Na1 P1 S4 Sr1 (P21/m, monoclinic) by r2SCAN+rVV10 → ρ 2.66 g/cm3, decomposition energy (negative if stable) 11 meV per atom, cohesive energy of the solid 3.99 eV per atom
Al2 Ca1 O12 Ru2 Sr3 (P42/nnm, tetragonal) by DFT (r2SCAN) → ρ 5.54 g/cm3, decomposition energy (negative if stable) 8 meV per atom, cohesive energy of the solid 5.67 eV per atom
Cd5 Mg19 Te23 (Amm2, orthorhombic) by r2SCAN+rVV10 → ρ 4.25 g/cm3, decomposition energy (negative if stable) 40 meV per atom, cohesive energy of the solid 2.98 eV per atom
amorphous Ge48Te52 by r2SCAN+rVV10 (remark: a learned potential made the glass) → mass density 5.56 g/cm3
O6 Si1 Ti2 (P42/mcm, tetragonal) by DFT (r2SCAN) → ρ 2.81 g/cm3, decomposition energy (negative if stable) 187 meV per atom, cohesive energy of the solid 6.49 eV per atom
amorphous SiBOxNy (Si:B = 75:25, O:N = 50:50) by r2SCAN+rVV10 (remark: a learned potential made the glass) → mass density 2.620 g/cm3, modulus of elasticity 146.667 GPa, mean cation coordination number 3.754, average bond length 1.640 Å, E_form -1.837 eV per atom
amorphous Zn0.48Mg0.3In0.12Ga0.1O1.11 by r2SCAN+rVV10 (remark: a learned potential made the glass) → mass density 4.99 g/cm3
Cd2 S1 Se4 Te1 Zn4 (P1, triclinic) by DFT (PBEsol) → ρ 5.448 g/cm3, ⟨d_NN⟩ 2.443 Å, unit-cell edge length a 7.104 Å, lattice constant b 7.112 Å, lattice parameter c 7.117 Å, S–neighbour distance averaged over the 4 closest atoms 2.404 Å
Br1 Cr1 Te1 (P-1, triclinic) by rVV10 → ρ 5.331 g/cm3, ⟨d_NN⟩ 2.673 Å, Cr–neighbour distance averaged over the 6 closest atoms 2.689 Å
amorphous Nb0.63Ti0.37O2.315 by r2SCAN+rVV10 (remark: a learned potential made the glass) → mass density 4.29 g/cm3
Sb3Se4 (C2/m) by optB86b-vdW → ρ 5.81 g/cm3, decomposition energy (negative if stable) 65 meV per atom, density of states at the Fermi level 0.28 per eV per atom
Nb1 Se4 Zr1 (P2/m, monoclinic) by r2SCAN+rVV10 → ρ 5.841 g/cm3, ⟨d_NN⟩ 2.627 Å, unit-cell edge length a 6.215 Å, lattice constant b 3.625 Å, lattice parameter c 6.311 Å, β angle of the conventional unit cell 90.16 °
Sr2VN3 (Cmce) by DFT (r2SCAN) → ρ 4.62 g/cm3
Co0.66Y0.05B0.29 glass by DFT (r2SCAN) (remark: a learned potential made the glass) → mass density 7.703 g/cm3, E_form -0.057 eV per atom